Calculated properties

## MoGaSi in Fdd2
Meep, on r²SCAN results
wire-grid extinction ratio at 365 nm: 34.5 dB
wire-grid transmittance at 365 nm: 62 %

## TaW2N in P4/nmm
Meep, on r²SCAN results
wire-grid extinction ratio at 365 nm: 34.8 dB
wire-grid transmittance at 365 nm: 64 %

## Nb6SnBi in Pm-3
Meep, on r²SCAN results
wire-grid extinction ratio at 365 nm: 35.9 dB
wire-grid transmittance at 365 nm: 66 %

## copper
Meep, on r²SCAN results
wire-grid extinction ratio at 365 nm: 18.3 dB
wire-grid transmittance at 365 nm: 63 %